Simulation summary

1. SrCaPdO3 (Imm2): r²SCAN d_NN(Pd–O) 1.99 Å, d_NN(Ca–O) 2.33 Å, d_NN(Sr–O) 2.40 Å
2. K3Rh2IrO6 (C2/m): r²SCAN conduction-band density-of-states effective mass 3.5 mₑ, CB effective density of states at 300 K 1.6e+20 cm^-3, E_CB2 − E_CB1 0.19 eV, hole eff. mass 6.3 mₑ, valence band DOS mass 19 mₑ, valence band effective density of states N_v at 300 K 2e+21 cm^-3
3. HfZr3BN3 (Pm-3m): r²SCAN Hf 5d PDOS at E_F (states/eV/Hf atom) 0.52, Zr 4d PDOS at E_F (states/eV/Zr atom) 0.36, B 2p PDOS at E_F (states/eV/B atom) 0.31, N 2p PDOS at E_F (states/eV/N atom) 0.097
4. Ge/Sn0.125Si0.875 heterostructure, pseudomorphic on Ge(001): HSE06 with spin–orbit coupling conduction band offset of Sn0.125Si0.875 with respect to Ge -0.484 eV, theoretical bandgap of Ge 0.716 eV
5. calcite-type scandium borate (R-3c), magnesium atom occupying a scandium lattice site (Mg_{Sc}): r2SCAN with HSE06 band edges (remark: further charges may be stable) ZPL of the conduction-band-to-defect transition (initial charge state 0) 4.99 eV, Franck-Condon shift d_FC for capture of an electron by a center of charge 0 1.32 eV, mean phonon energy of the q → q − 1 electron-capture transition with q = 0 91 meV, lower bound on the Huang–Rhys factor S for electron capture in charge state 0 14.4, classical barrier height E_b for radiationless electron capture at defect charge 0 2.57 eV, peak emission energy E_em for electron capture at charge 0 (if radiative) 3.67 eV
6. double perovskite Sr2CaIrO6: r²SCAN (remark: without LO-TO splitting) top zone-centre optical mode 751 cm-1
7. Fm-3m PtIn2(111) on I4/m Ga2Te5(100): r2SCAN+rVV10 closest atomic contact across the interface 2.71 Å, interface dipole potential -1.37 eV
8. Ni2Si/SiGe (001) contact: r2SCAN with HSE06 band edges electron Schottky barrier 0.75 eV, hole Schottky barrier 0.29 eV
9. WMo2Co2(100) surface (I4mm), d_slab = 10.8 Å: EAM (force field) surface energy 2.43 J/m2
10. tetragonal Sn (110)/orthorhombic AgCuS (010): r2SCAN+rVV10 (remark: this method failed a lab check: work of separation) work of separation W_sep 0.872 J/m2
11. AgCr(PO4)2 (P-1), at 600 K: r2SCAN+U median speed of heat-carrying phonons along the lowest-κ direction 1.6 km s⁻¹, median heat-carrier lifetime in the least thermally conductive direction 2.8 ps
12. MgAu5Zn (P4/mmm): r²SCAN plasma frequency ω_p 7.54 eV, r.m.s. Fermi speed 11.7 ×10⁵ m/s, resistivity–mean free path product (ρλ) 10.5 ×10⁻¹⁶ Ω m², smallest principal plasma frequency 6.93 eV, largest principal value of ω_p 7.83 eV, ρλ along the most favorable axis 10.0 ×10⁻¹⁶ Ω m²
13. InCrF6 (R-3), temperature: 600 K: r2SCAN+U κ_L ∥ a (within one 100 nm grain) 2.4 W/mK, single-grain lattice thermal conductivity κ_l (b axis, 100 nm grain) 2.4 W/mK, single-grain lattice thermal conductivity κ_l (c axis, 100 nm grain) 3.2 W/mK
14. HfMn2Pd8 (C2/m): r²SCAN Fermi-level DOS including spin-orbit effects 0.45 per eV per atom
15. Zn3TeS2 (Cc): r²SCAN m_e* at 33° from c 0.17 mₑ, m_n* at 33° to the bc-plane normal 0.17 mₑ, electron mass parallel to the b-axis 0.18 mₑ
16. LiCuAu2 (P4/mmm): r²SCAN electric field gradient (EFG) V_zz at lithium nuclei -0.01 ×10²¹ V/m², electric field gradient (EFG) V_zz at copper nuclei -1.18 ×10²¹ V/m², Cu quadrupolar asymmetry parameter η_Q 0.00, Cu quadrupolar coupling constant C_Q (absolute value) 6.26 MHz, highest ν_NQR(Cu) 3.13 MHz
17. ordered Mg0.75Hg0.25O (P-6m2): revTPSS heat of formation -1.93 eV atom⁻¹
18. filled skutterudite CeFe4P12 (Im-3): r2SCAN with spin–orbit coupling (remark: The undoped crystal's own electrons and holes change the coefficient by 10 μV/K or more up to 10¹⁹ per cm³ at 600 K and up to 10²⁰ at 900 K, and the second set's often at heavier doping and lower temperature too. Those values hang on the gap, and on giving electrons and holes the same relaxation time. r2SCAN usually makes a gap too narrow) thermoelectric power of the undoped crystal at 300 K with density-of-states scattering 739 μV K⁻¹, thermoelectric power of the undoped crystal at 600 K with density-of-states scattering 361 μV K⁻¹, thermoelectric power of the undoped crystal at 900 K with density-of-states scattering 248 μV K⁻¹
19. TaW6Ru (P4/mmm): GGA-PBEsol (remark: without LO-TO splitting) top zone-centre optical mode 221 cm-1
20. NaMnSi2O6 (C2/c): HSE optical dielectric constant 3.19, RI 1.78, double refraction 0.118, sub-gap reflectivity R 0.079, electronic polarisability 10.7 Å³ per formula unit; vs expt.: refractive index = 1.75 (namansilite (pyroxene), at 589 nm, least principal value, natural mineral)
21. K2TlMoF6 (P2_1/c): r2SCAN+U electric field gradient (EFG) V_zz at molybdenum nuclei 0.89 ×10²¹ V/m², Mo quadrupolar asymmetry parameter η_Q 0.39, Mo quadrupolar coupling constant C_Q (absolute value) 0.473 MHz, highest ν_NQR(Mo) 0.138 MHz
22. NaCa2Al2(PO4)2(OH)F4·2H2O (P21/m): r²SCAN elastic constant C44 51.7 GPa, elastic constant C55 44.6 GPa, elastic constant C66 41.8 GPa, elastic constant C15 -0.8 GPa, elastic constant C25 3.6 GPa, elastic constant C35 -3.9 GPa
23. CsCrF4 (P-62m): r2SCAN+U shifted to the HSE06 gap threshold energy for direct absorption of 1 per micrometer 6.27 eV, theoretical absorption threshold measured from the band-gap energy 1.19 eV, threshold energy for direct absorption of 10 per micrometer 6.89 eV, direct-transition absorption coefficient α(589 nm) 0.00 per μm, η_max of an ideal 0.5 μm thick solar cell (direct transitions only) 0.0 %
24. Nb7Bi(201) surface (Pm-3): r²SCAN surface energy 2.17 J/m2
25. In0.9375Al0.0625As0.875Sb0.125/In0.8125Al0.1875As0.4375Sb0.5625 heterostructure, pseudomorphic on GaSb(001): HSE06 with spin–orbit coupling conduction band offset of In0.8125Al0.1875As0.4375Sb0.5625 with respect to In0.9375Al0.0625As0.875Sb0.125 0.451 eV, valence band offset of In0.9375Al0.0625As0.875Sb0.125 with respect to In0.8125Al0.1875As0.4375Sb0.5625 -0.312 eV, theoretical bandgap of In0.9375Al0.0625As0.875Sb0.125 0.250 eV, theoretical bandgap of In0.8125Al0.1875As0.4375Sb0.5625 0.389 eV
26. Co4NiPtGa6 (I4/mmm), at 15 GPa: GGA-PBEsol softest optical mode frequency at q = 0 (negative if unstable) 85.79 cm-1
27. NaYOsH6 (F-43m), at 4 GPa: HSE06+BSE refractive index at 589 nm including excitonic effects 2.451
28. Mn3Zn (P4/mmm): r²SCAN bulk modulus K 86 GPa
29. Nb3Fe8In (P3m1): r²SCAN electric field gradient (EFG) V_zz at indium nuclei 1.52 ×10²¹ V/m², In quadrupolar asymmetry parameter η_Q 0.00, In quadrupolar coupling constant C_Q (absolute value) 28.4 MHz, highest ν_NQR(In) 4.74 MHz
30. PtSnSe (P2_13), temperature: 600 K: r²SCAN cubic anharmonic force as a percentage of the harmonic force at classical thermal displacements 21, four-phonon share of heat-carrying phonon scattering in per cent 5, percentage contribution of tunneling to thermal conductivity 2
31. ordered LiGe0.5Si0.5VO5 (Pm): r2SCAN shifted to the HSE06 gap refractive index at 589 nm in a direction 14° from the a axis 1.93, index of refraction for b-polarized light (589 nm) 2.01, 589 nm refractive index for polarization 18° off the c-axis 2.04
32. RuAl (110) contact to BiOCl monolayer: r2SCAN+rVV10 energy per unit area to separate the interface into unrelaxed slabs 0.503 J/m2, interlayer distance 2.723 Å, work function Φ of the contact 4.836 eV, change in vacuum level upon adsorption of the 2D material -0.449 eV